Computed values

compound  space group  case  theory  remark  result
orthorhombic ZnCdSeTe  I2_12_12_1  -  PBEsol+D3(BJ)  doubtful: it includes the strain energy of another functional's geometry  energy of formation -0.32 eV per atom
InGaAs2 (110)–IrSn2 interface  -  -  r²SCAN with HSE06 band edges  this method failed its lab check  electron barrier 0.16 eV; hole barrier 0.35 eV
HoRh (110) [Pm-3m] on top of RbCl (100) [Fm-3m]  -  -  r²SCAN+rVV10  this method failed a lab check: work of separation  work of separation 0.430 J/m²
orthorhombic In2Cu6Sc2Ba3O5  Pmm2  -  DFT (r2SCAN)  -  net moment 0.00 μB per atom
monoclinic Dy4Te3S4  C2/m  missing sulfur atom, site 4g at 0 0.28 0  r²SCAN+rVV10 with HSE06 band edges  further charges may be stable; 4f levels left out  transition level above valence band (+2/+1) 1.33 eV; transition level below conduction band (+2/+1) 0.74 eV; transition level above valence band (+1/0) 1.36 eV; transition level below conduction band (+1/0) 0.71 eV
tetragonal Ga2La5Si  I4/mcm  -  DFT (r2SCAN)  -  elastic constant (C11) 81.2 GPa; elastic constant (C12) 23.5 GPa; elastic constant (C13) 42.5 GPa; elastic constant (C33) 52.8 GPa; elastic constant (C44) 28.3 GPa; elastic constant (C66) 27.4 GPa
MgSnZn2O4  Cm  (010) surface, 6.7 Å film  HSE12  -  calculated smallest direct gap 3.563 eV
InAl3BN5  R3m  -  hybrid DFT (HSE06)  -  calculated smallest direct gap 2.333 eV
monoclinic AlZn5Ag  C2/c  -  DFT (r2SCAN)  -  plasma frequency 6.04 eV; rms Fermi velocity 10.2 ×10⁵ m/s; resistivity times mean free path 14.7 ×10⁻¹⁶ Ω m²; lowest plasma frequency 5.89 eV; highest plasma frequency 6.22 eV; resistivity times mean free path along best axis 13.9 ×10⁻¹⁶ Ω m²
hexagonal ZnPbSe2  P6_3mc  -  hybrid DFT (HSE06)  -  calculated smallest direct gap 1.860 eV
orthorhombic Fe2HoBaO5  Pmma  -  r²SCAN+U  -  hole mass (along a) 3.1 m_e; hole mass (along c) 35 m_e
delta-SnAu  P6_3/mmc  -  DFT (PBEsol)  without LO-TO splitting  top optical phonon 162 cm⁻¹